DFT (r2SCAN) predicts that YPtAg2 (space group I4/mmm) has a calculated electronic band gap of 0.00 eV.
r²SCAN+U predicts that rhombohedral MnSnO<sub>3</sub> (space group R3c) has a mean onsite force constant of the manganese atoms of 146 N/m, a mean onsite force constant of the tin atoms of 398 N/m and a mean onsite force constant of the oxygen atoms of 196 N/m.
r²SCAN+rVV10 predicts that monoclinic Y<sub>3</sub>InTe (space group P2<sub>1</sub>/m) has a real permittivity ε′ at 633 nm of 0.69 and an imaginary part of the relative permittivity at 633 nm of 12.
DFT-PBEsol predicts that AgSn2Se3 (space group Immm) has a ρ<sub>ph</sub>(300 K) along the highest-conductivity axis, with SOC of 35.58 μΩ-cm, a ratio of the largest to the smallest principal resistivity with spin-orbit coupling (SOC) of 1.46, a ρ<sub>ph</sub>(77 K) from Ziman's formula (SOC included) of 9.13 μΩ-cm, a temperature coefficient of the phonon-limited resistivity at 300 K with spin-orbit coupling of 0.345 % per K, a τ<sub>Drude</sub> (300 K, SOC) of 6.7 fs and a Drude plasma frequency ω<sub>p</sub> from PBEsol with SOC of 4.05 eV.
DFT (r2SCAN) predicts that trigonal Al<sub>2</sub>B (space group P-3m1) has an E<sub>f</sub> of 0.02 eV/atom.
r²SCAN+rVV10 gives monoclinic C<sub>14</sub>H<sub>18</sub>N<sub>4</sub>O<sub>2</sub>S<sub>2</sub>Si (space group C2) a shortest H–C distance of 1.08 Å, a shortest N–C distance of 1.18 Å, a shortest C–O distance of 1.30 Å, a shortest C–S distance of 1.60 Å and a shortest Si–O distance of 1.76 Å.
r²SCAN+SOC gives orthorhombic Cd<sub>3</sub>Zn<sub>2</sub>TeSe<sub>4</sub> (space group Imm2) (remark: The undoped crystal's own electrons and holes change the coefficient by 10 μV/K or more up to 10¹⁸ per cm³ at 900 K, and the second set's often at heavier doping and lower temperature too. Those values hang on the gap, and on giving electrons and holes the same relaxation time. r2SCAN usually makes a gap too narrow. HSE06 gives these bands a gap of 1.21 eV) an intrinsic carrier concentration at 600 K of 6e+15 cm^-3 and an intrinsic carrier concentration at 900 K of 1.5e+17 cm^-3.
r²SCANh gives monoclinic Ag<sub>3</sub>VO<sub>4</sub> (space group C2/c) an E<sub>f</sub> of -1.27 eV/atom.
DFT (r2SCAN) predicts that monoclinic La<sub>2</sub>Pd<sub>2</sub>Cu<sub>3</sub> (space group C2/m) has a free-carrier plasma frequency of 3.89 eV, a Fermi velocity v<sub>F</sub> (rms) of 5.15 ×10⁵ m/s, a ρ<sub>0</sub> × λ of 17.4 ×10⁻¹⁶ Ω m², a lowest plasma frequency ω<sub>p</sub> of 2.54 eV, a maximum plasma energy ħω_p of 4.61 eV and a ρλ product along the best axis of 12.7 ×10⁻¹⁶ Ω m².
HSE06+SOC predicts that electrons in TeSe5 (space group C2) has a peak τ-scaled power factor σS²/τ at 300 K under the constraint abs(S) ≥ 100 μV K⁻¹ of 4.0 ×10¹⁰ W/(m K² s) and a peak τ-scaled power factor σS²/τ at 600 K under the constraint abs(S) ≥ 100 μV K⁻¹ of 25 ×10¹⁰ W/(m K² s).
DFT (r2SCAN) predicts that tetragonal Pt<sub>2</sub>AgIn<sub>2</sub> (space group P4/mbm) has a perceptual lightness L* of 83, a colour parameter a* of 1, a b* (CIELAB color) of 5 and a metric chroma C*<sub>ab</sub> of 5.
r²SCAN with HSE06 band edges predicts that Cl on O's site in Lu6WO12 (space group R-3) (site 18f at 0.03 0.18 0.89) (remark: further charges may be stable) has a (+1/0) charge transition level above the VBM of 3.51 eV.